DFT results

## Pd1 Ru1 Sb2 Ti2 (I-42d)
DFT (r2SCAN) results
remark: signs depend on the cell's orientation
lattice contribution to the linear electro-optic coefficient r63: 1.40 pm/V
lattice contribution to the linear electro-optic coefficient r41: 1.04 pm/V

## tetragonal PbTiO3 (P4mm)
DFT (r2SCAN) results
remark: signs depend on the cell's orientation
lattice contribution to the linear electro-optic coefficient r51: 13.2 pm/V
lattice contribution to the linear electro-optic coefficient r13: 5.74 pm/V
lattice contribution to the linear electro-optic coefficient r33: 3.08 pm/V

## Cd1 Mg1 Se4 Zn2 (I-42m)
r2SCAN and r2SCAN+rVV10 results
remark: signs depend on the cell's orientation
lattice contribution to the linear electro-optic coefficient r63: -0.44 pm/V
lattice contribution to the linear electro-optic coefficient r41: -0.23 pm/V

## Mg1 Se2 Zn1 (P3m1)
r2SCAN and r2SCAN+rVV10 results
remark: signs depend on the cell's orientation
lattice contribution to the linear electro-optic coefficient r22: 0.31 pm/V
lattice contribution to the linear electro-optic coefficient r33: -0.31 pm/V
lattice contribution to the linear electro-optic coefficient r13: -0.04 pm/V
lattice contribution to the linear electro-optic coefficient r51: 0.15 pm/V